Calculated properties

LiGaTi2O6 (space group C2/m)
functional: r2SCAN
unit cell volume: 203.2 Å³
number of formula units Z: 2

15R-silicon carbide
functional: PBE
unit cell volume (hexagonal axes, Z = 15): 315.0 Å³

MgZrB₂O₆ (space group No. 148)
functional: HSE06
unit cell volume (hexagonal axes): 296.7 Å³
number of formula units Z: 3

UPTe (space group No. 139)
functional: PBEsol
unit cell volume (12 atoms): 265.8 Å³

TiWC (space group P3m1)
functional: PBEsol
unit cell volume: 36.89 Å³
number of atoms in the cell: 3

Al₂ZnMgSr (space group No. 44)
functional: PBEsol
unit cell volume: 222.2 Å³
number of formula units Z: 2

InCdPS (space group No. 160)
functional: PBEsol
unit cell volume (hexagonal axes, Z = 3): 300.9 Å³

Ga₅Ir₄Co (space group No. 123)
functional: r2SCAN
unit cell volume (10 atoms): 134.5 Å³

SnPb₃O₄ (space group No. 99)
functional: rev-vdW-DF2
unit cell volume: 159.1 Å³
number of atoms in the cell: 8

titanium ditelluride (space group No. 8)
functional: rVV10
unit cell volume (Z = 2): 170.8 Å³

Mg2HgCdS4 (space group P-42m)
functional: r2SCAN
unit cell volume: 192.3 Å³
number of formula units Z: 1

gallium(II) selenide (space group No. 12)
functional: r²SCAN+D4
unit cell volume: 204.2 Å³
number of atoms in the cell: 8
volume per atom: 25.52 Å³

NbGe₃ (space group No. 139)
functional: r2SCAN
unit cell volume: 281.3 Å³
number of formula units Z: 4

Al₆Au₂Co₅ (space group No. 166)
functional: r2SCAN
unit cell volume (hexagonal axes, 39 atoms): 499.6 Å³

In₂RbAsF₆ (space group No. 216)
functional: r²SCAN+rVV10
unit cell volume: 751.2 Å³
number of atoms in the cell: 40

Sr3Cu8Sn4 (space group P63mc)
functional: r2SCAN
unit cell volume: 588.3 Å³
number of formula units Z: 2

Ti₄BaN₆ (space group No. 63)
functional: r2SCAN
unit cell volume (Z = 4): 505.1 Å³
volume per atom: 11.48 Å³

RuFeSc₂ (space group No. 123)
functional: MACE-MPA-0 (machine-learned potential)
unit cell volume (Z = 1): 64.79 Å³
volume per atom: 16.20 Å³

WNb (space group No. 65)
functional: PBEsol
unit cell volume: 65.71 Å³
number of formula units Z: 2
volume per atom: 16.43 Å³

HfPo₂Te₃ (space group No. 63)
functional: vdW-DF-cx
unit cell volume: 814.3 Å³
number of atoms in the cell: 24
volume per atom: 33.93 Å³

LaSrO₂At (space group No. 11)
functional: r²SCAN+rVV10
unit cell volume: 264.1 Å³
number of atoms in the cell: 10

CsBiSnI6 (space group P312)
functional: r²SCAN+rVV10
unit cell volume (Z = 1): 449.4 Å³
volume per atom: 49.93 Å³

W₃CrV₈ (space group No. 12)
functional: PBEsol
unit cell volume (24 atoms): 324.2 Å³

SnSi₁₁ (space group No. 156)
functional: PET-OMat-S (machine-learned potential)
unit cell volume: 258.1 Å³
number of formula units Z: 1

SrKP (space group No. 189)
functional: r²SCAN+rVV10
unit cell volume: 277.8 Å³
number of atoms in the cell: 9
volume per atom: 30.87 Å³

HfSnS₃ (space group No. 62)
functional: PBEsol
unit cell volume (Z = 4): 457.8 Å³

CoAu₂SiO₄ (space group No. 7)
functional: PBE+U
unit cell volume: 235.8 Å³
number of formula units Z: 2

Cu₂CdI₄ (space group No. 121)
functional: r2SCAN
unit cell volume (Z = 2): 465.5 Å³

Ge2ScSb3Se8 (space group C222)
functional: PBEsol
unit cell volume: 692.7 Å³
number of formula units Z: 2
volume per atom: 24.74 Å³

Ca₂KRbP₂ (space group No. 99)
functional: PET-OMat-S (machine-learned potential)
unit cell volume: 195.7 Å³
number of formula units Z: 1

GdAgTe2 (space group P-421m)
functional: r²SCAN+rVV10
unit cell volume (Z = 2): 238.4 Å³

Li4Be2CO2 (space group P-3m1)
functional: r2SCAN
unit cell volume: 67.77 Å³
number of atoms in the cell: 9